Task: estimate the MS0 result for ordered Mg0.5Cd2.5Pt2Au (space group I4/mmm, tetragonal).
Answer: unit-cell volume 406.3 Å³ and number of atoms in the cell 24

Q: What does r²SCAN+rVV10 give for AuInSe2 (space group P-1)?
A: The conventional cell volume (8 atoms) is 214.0 Å³.

Task: estimate the r²SCAN+D4 result for ruthenium germanide (Ru2Ge3) (space group P-4c2, tetragonal).
Answer: unit-cell volume 302.8 Å³, number of formula units Z 4 and volume per atom 15.14 Å³

Q: What does MACE-MPA-0 (machine-learned potential) give for ordered Cd0.75Hg0.25S0.5Te0.5 (space group Pm, monoclinic)?
A: The volume of the unit cell is 251.6 Å³, the number of atoms in the cell is 8 and the volume per atom is 31.44 Å³.

Q: What does r2SCAN give for cesium rubidium potassium bromide (CsRbK4Br6) (space group C2/m, monoclinic)?
A: The unit cell volume is 934.8 Å³ and the number of formula units Z is 2.

Task: estimate the PBEsol+D3(BJ) result for ordered Mg0.5Cd0.5S (space group P-4m2, tetragonal).
Answer: unit cell volume 93.47 Å³, number of atoms in the cell 4 and volume per atom 23.37 Å³

Q: What does LDA give for Ge2ZrSnO6 (space group P4/mmm, tetragonal)?
A: The unit cell volume is 130.1 Å³, the number of atoms in the cell is 10 and the volume per atom is 13.01 Å³.

Q: What does HSE06 give for nickel niobium oxide (NiNb2O6) (space group P4_2/mnm, tetragonal)?
A: The unit cell volume is 202.1 Å³, the number of formula units Z is 2 and the volume per atom is 11.23 Å³.

Task: estimate the HSE06 result for AuAgSn intermetallic (space group P4/nmm, tetragonal).
Answer: cell volume V 122.7 Å³, number of formula units Z 2 and volume per atom 20.45 Å³

Q: What does r2SCAN give for α-AlLiH4 (space group P2_1/c, monoclinic)?
A: The unit cell volume (Z = 4) is 269.3 Å³.

Task: estimate the MACE-MPA-0 (machine-learned potential) result for magnesium scandium aluminum oxide (MgScAlO4) (space group R3m, rhombohedral).
Answer: cell volume V (hexagonal axes, 21 atoms) 232.6 Å³

Q: What does r²SCAN+U+rVV10 give for rubidium vanadium chloride (Rb2V3Cl8) (space group C2/m, monoclinic)?
A: The cell volume V is 707.2 Å³ and the number of formula units Z is 2.

Task: estimate the PBEsol result for Ge4ScBi3Te10 (space group Pm).
Answer: unit cell volume (18 atoms) 554.5 Å³

Q: What does r2SCAN give for titanium niobium nitride (TiNbN2) (space group I4_1/amd, tetragonal)?
A: The conventional cell volume is 162.2 Å³ and the number of formula units Z is 4.

Q: What does r²SCAN+rVV10 give for manganese chromium fluoride (MnCrF6) (space group R-3, rhombohedral)?
A: The volume of the conventional unit cell (hexagonal axes, 24 atoms) is 274.6 Å³.

Q: What does PBE give for KNaMo2O6 (space group Fm-3m)?
A: The cell volume is 482.8 Å³, the number of formula units Z is 4 and the volume per atom is 12.07 Å³.

Task: estimate the MACE-MPA-0 (machine-learned potential) result for Mn2NiIn3 intermetallic (space group P4/mmm, tetragonal).
Answer: unit cell volume 103.0 Å³ and number of atoms in the cell 6

Q: What does HSE06 give for Ba3SrHfSb2Se3 (space group R3m)?
A: The unit-cell volume (hexagonal axes, 30 atoms) is 1007 Å³.

Q: What does PET-OMat-S (machine-learned potential) give for indium gallium aluminum phosphide (In2Ga3AlP6) (space group Cm, monoclinic)?
A: The unit cell volume is 542.6 Å³ and the number of atoms in the cell is 24.

Task: estimate the r²SCAN+rVV10 result for Rb3BAs2 (space group Immm, orthorhombic).
Answer: cell volume 413.6 Å³ and number of formula units Z 2

Q: What does PBEsol give for Zr2BS MAX phase?
A: The cell volume V (8 atoms) is 127.9 Å³.

Task: estimate the PBEsol result for NbVAu2Al2 intermetallic (space group C2/m, monoclinic).
Answer: conventional cell volume (Z = 2) 189.4 Å³

Q: What does SevenNet-0 (machine-learned potential) give for Ti5Fe4Au intermetallic (space group P4/mmm, tetragonal)?
A: The cell volume is 139.1 Å³, the number of atoms in the cell is 10 and the volume per atom is 13.91 Å³.

Q: What does r2SCAN give for yttrium magnesium rhodium germanide (Y2MgRh4Ge3) (space group P-4m2, tetragonal)?
A: The conventional cell volume (10 atoms) is 177.7 Å³ and the volume per atom is 17.77 Å³.